| formula | symmetry | functional | cell volume [Å³] | number of formula units Z |
|---|---|---|---|---|
| AgScInO3(OH) | P21/m, monoclinic | DFT (r2SCAN) | 200.3 | 2 |